Calculated properties

Heusler Pd2ZrIn | DFT-r2SCAN | mean Bader charge (Pd) -1.00 e | mean Bader charge (Zr) 1.71 e | mean Bader charge (In) 0.29 e
Sr2BiFeO5 (space group Cmc21) | r²SCAN+U | mean Bader charge (Sr) 1.60 e | mean Bader charge (Bi) 1.79 e | mean Bader charge (Fe) 1.73 e | mean Bader charge (O) -1.34 e
Sr8Cu3In4N5 (space group Immm) | DFT-r2SCAN | mean Bader charge (Sr) 1.38 e | mean Bader charge (Cu) 0.12 e | mean Bader charge (In) -0.66 e | mean Bader charge (N) -1.75 e
Ba9Ge3N2 (space group P-3m1) | DFT-r2SCAN | mean Bader charge (Ba) 1.11 e | mean Bader charge (Ge) -2.14 e | mean Bader charge (N) -1.77 e